DFT results

silicon carbide in P-4m2 by DFT-PBEsol => unit-cell volume 84.03 Å³, number of atoms in the cell 8
TbMnB4 in Pbam by DFT-r2SCAN => unit-cell volume (24 atoms) 234.7 Å³
aluminum in I-43d by DFT-PBEsol => unit cell volume 208.0 Å³, number of atoms in the cell 12
ZnBeO2 in Pmc21 by DFT-r2SCAN => unit-cell volume (8 atoms) 72.48 Å³
KCaP in P4/nmm by DFT-r2SCAN => volume of the conventional unit cell 187.7 Å³, number of formula units Z 2
hafnium tin carbide MAX phase by r2SCAN0 => unit cell volume (8 atoms) 137.4 Å³
copper aluminum ditelluride in I-42d by HSE06+D3 => unit cell volume (Z = 4) 420.6 Å³
Hf3InC in Cmcm by DFT-PBEsol => unit cell volume (20 atoms) 357.4 Å³